Within DFT (r2SCAN), Cs₂Li₃GaO₄ (space group Ibam) (temperature: 300 K) is found to have a frequency at which the normalised accumulated lattice thermal conductivity for 100 nm crystallites reaches 50% of 77 1/cm and a frequency at which the normalised accumulated lattice thermal conductivity for 100 nm crystallites reaches 90% of 259 1/cm. PtSe₄ (space group P2₁/c) (temperature: 300 K) was studied in r²SCAN+rVV10, where its frequency at which the normalised accumulated lattice thermal conductivity for 100 nm crystallites reaches 50% equals 46 1/cm and its frequency at which the normalised accumulated lattice thermal conductivity for 100 nm crystallites reaches 90% equals 122 1/cm. Within r²SCAN+rVV10, Ba₃In₂As₄ (space group C2/c) (temperature: 600 K) is found to have a frequency at which the normalised accumulated lattice thermal conductivity for 100 nm crystallites reaches 50% of 31 1/cm and a frequency at which the normalised accumulated lattice thermal conductivity for 100 nm crystallites reaches 90% of 89 1/cm. Within DFT (r2SCAN), Y₃O₃Se (space group R3̄) (temperature: 300 K) is found to have a frequency at which the normalised accumulated lattice thermal conductivity for 100 nm crystallites reaches 50% of 84 1/cm and a frequency at which the normalised accumulated lattice thermal conductivity for 100 nm crystallites reaches 90% of 161 1/cm. Within DFT (r2SCAN), melilite-type Y₂Be₂GeO₇ (temperature: 300 K) is found to have a frequency at which the normalised accumulated lattice thermal conductivity for 100 nm crystallites reaches 50% of 83 1/cm and a frequency at which the normalised accumulated lattice thermal conductivity for 100 nm crystallites reaches 90% of 291 1/cm. MgIn₂F₈ (space group C2/m) (temperature: 300 K) was studied in DFT (r2SCAN), where its frequency at which the normalised accumulated lattice thermal conductivity for 100 nm crystallites reaches 50% equals 69 1/cm and its frequency at which the normalised accumulated lattice thermal conductivity for 100 nm crystallites reaches 90% equals 211 1/cm. YScO₂(O₂) (space group Cm) (temperature: 600 K) was studied in DFT (r2SCAN), where its frequency at which the normalised accumulated lattice thermal conductivity for 100 nm crystallites reaches 50% equals 114 1/cm and its frequency at which the normalised accumulated lattice thermal conductivity for 100 nm crystallites reaches 90% equals 253 1/cm. Within r²SCAN+rVV10, Rb₂SiAs₂ (space group Ibam) (temperature: 300 K) is found to have a frequency at which the normalised accumulated lattice thermal conductivity for 100 nm crystallites reaches 50% of 40 1/cm and a frequency at which the normalised accumulated lattice thermal conductivity for 100 nm crystallites reaches 90% of 176 1/cm. SrCa₂BiN (space group P4/mmm) (temperature: 600 K) was studied in r²SCAN+rVV10, where its frequency at which the normalised accumulated lattice thermal conductivity for 100 nm crystallites reaches 50% equals 95 1/cm and its frequency at which the normalised accumulated lattice thermal conductivity for 100 nm crystallites reaches 90% equals 294 1/cm. RbNbO3 (space group P-1) (at 300 K) was studied in DFT (r2SCAN), where its frequency at which the normalised accumulated lattice thermal conductivity for 100 nm crystallites reaches 50% equals 92 1/cm and its frequency at which the normalised accumulated lattice thermal conductivity for 100 nm crystallites reaches 90% equals 581 1/cm. Within r²SCAN+U, NiIrF₆ (space group R3̄) (temperature: 300 K) is found to have a frequency at which the normalised accumulated lattice thermal conductivity for 100 nm crystallites reaches 50% of 73 1/cm. Within DFT (r2SCAN), gamma-sodium tetrafluoroberyllate (temperature: 300 K) is found to have a frequency at which the normalised accumulated lattice thermal conductivity for 100 nm crystallites reaches 50% of 73 1/cm and a frequency at which the normalised accumulated lattice thermal conductivity for 100 nm crystallites reaches 90% of 177 1/cm.